{"formula": "cubic Mn3InO6", "sg": "Ia-3", "xc": "HSE", "calculated Eg^dir [eV]": 2.73}
{"formula": "Ga2Al2N3P", "sg": "P3m1", "xc": "GGA-PBEsol", "lowest Γ-point phonon frequency excluding acoustic modes (imaginary reported as negative) [1/cm]": 70.69}
{"formula": "trigonal YGeRuO6", "sg": "P312", "xc": "HSE", "calculated Eg^dir [eV]": 2.71}
{"formula": "orthorhombic YScCr2B8", "sg": "Pmc21", "xc": "r²SCAN", "formation enthalpy [eV/atom]": -0.71}
{"formula": "trigonal TlGaUBr6", "sg": "P-31c", "xc": "r2SCAN+U", "average electron effective mass [m_0]": 26.00}
{"formula": "tetragonal HfIr4Zn2Sn", "sg": "P4/mmm", "xc": "r²SCAN", "remark": "metallic, and in good metals electrons carry most of the heat", "Pugh's ductility index (B/G)": 3.01, "longitudinal sound velocity [km s⁻¹]": 4.48, "shear wave velocity [km s⁻¹]": 2.15, "average sound speed v_avg [km s⁻¹]": 2.42, "Debye temperature θD [K]": 290, "minimum lattice thermal conductivity [W m⁻¹ K⁻¹]": 0.79}
{"formula": "monoclinic LiLa2IrO6", "sg": "P21/c", "xc": "r²SCAN", "paramagnetic Curie temperature θp [K]": 33}
{"formula": "monoclinic Y8C4Bi", "sg": "C2/m", "xc": "r²SCAN", "plasma frequency ωp [eV]": 1.98, "rms band velocity at the Fermi level [×10⁵ m/s]": 3.01, "resistivity–mean free path product (ρλ) [×10⁻¹⁶ Ω m²]": 45.2, "minimum unscreened plasma frequency [eV]": 1.40, "largest intraband plasma frequency [eV]": 2.77, "ρ0λ along the best axis [×10⁻¹⁶ Ω m²]": 26.5}
{"formula": "monoclinic C3H3BrN2O3", "sg": "P21/m", "case": "ε_biax = +1% in the (001) plane", "xc": "r2SCAN+rVV10", "remark": "doubtful", "hole conductivity effective mass (directional harmonic mean) [m_0]": 2.735}
{"formula": "YAlO3(010) (orthorhombic perovskite structure)/Cr(110) interface", "xc": "r2SCAN+rVV10 with HSE06 band edges", "Schottky barrier Φn [eV]": 3.34}
{"formula": "Dy2CuGa", "sg": "P4/mmm", "case": "-2.25% uniaxial strain along [001]", "xc": "HSE", "remark": "not the ground state", "DOS within ~0.2 eV of EF [states/eV per atom]": 0.535, "DOS spin polarization near EF [%]": 12.65, "largest local spin magnetic moment μ_spin [μ_B]": 5.090, "strain energy Es [meV per atom]": 2.476, "σ (uniaxial, tension positive) [GPa]": -1.881}
{"formula": "orthorhombic ZnF2·4H2O", "sg": "Pca21", "xc": "HSE", "calculated E_gap [eV]": 7.13}
{"formula": "orthorhombic ZrAgSn", "sg": "Pnma", "xc": "r²SCAN", "mean net atomic charge of Zr from Bader analysis [e]": 1.28, "mean net atomic charge of Ag from Bader analysis [e]": -0.66, "mean net atomic charge of Sn from Bader analysis [e]": -0.62}
{"formula": "hexagonal Ti2VNi12Al", "sg": "P-6m2", "xc": "r²SCAN", "interband part of Im ε(ω) at a photon energy of 0.5 eV": 42, "interband part of Im ε(ω) at a photon energy of 0.75 eV": 47, "interband part of Im ε(ω) at a photon energy of 1 eV": 45, "interband part of Im ε(ω) at a photon energy of 1.25 eV": 51, "interband part of Im ε(ω) at a photon energy of 1.5 eV": 57, "interband part of Im ε(ω) at a photon energy of 2 eV": 40}
{"formula": "monoclinic Ta5Mo3", "sg": "C2/m", "xc": "r²SCAN", "ħω_p (intraband, unscreened) [eV]": 5.81, "smallest eigenvalue of the unscreened plasma frequency tensor [eV]": 4.92, "lowest plasmon energy [eV]": 10.34, "localized surface plasmon resonance quality factor −ε1/ε2 at 633 nm": 0.04, "solar-weighted absorptance of an optically thick sample [%]": 36, "light transmittance τv of a 10 nm layer [%]": 20}
{"formula": "trigonal K3ScTa2O9", "sg": "P-3m1", "case": "tungsten at the tantalum position (WTa), on 1 of 6 sublattice sites", "xc": "vdW-DF3-opt2", "remark": "doubtful: it includes the strain energy of another functional's geometry", "substitution energy E_sub [eV]": 0.29}